{"formula": "CaTiTeO6", "sg": "P312, #149", "xc": "r2SCAN+rVV10", "cell volume V (Z = 1) [Å³]": 114.0, "volume per atom [Å³]": 12.67}
{"formula": "Ba2MgHgAs4", "sg": "I-4m2", "xc": "mBEEF", "cell volume V [Å³]": 430.8, "number of formula units Z": 2}
{"formula": "Ir2NiCoAl4", "sg": "Cmmm", "xc": "DFT (LDA)", "cell volume V (Z = 2) [Å³]": 194.9}
{"formula": "Tl2LaP2S7", "sg": "C2/m, #12", "xc": "r2SCAN+rVV10", "cell volume V [Å³]": 1207, "number of atoms in the cell": 48, "volume per atom [Å³]": 25.14}
{"formula": "CsYIn2I4Br2", "sg": "P1, #1", "xc": "DFT (LDA)", "cell volume V [Å³]": 410.0, "number of formula units Z": 1}
{"formula": "Ca-Mg-Cu compound CaMg5Cu2", "sg": "Immm, #71", "xc": "DFT-PBEsol", "cell volume V (16 atoms) [Å³]": 339.6}
{"formula": "Sc-W compound ScW5", "sg": "Cmmm, #65", "xc": "vdW-DF", "cell volume V (Z = 2) [Å³]": 205.0}
{"formula": "SnTe2", "sg": "Pa-3", "xc": "DFT-r2SCAN", "cell volume V (12 atoms) [Å³]": 438.9}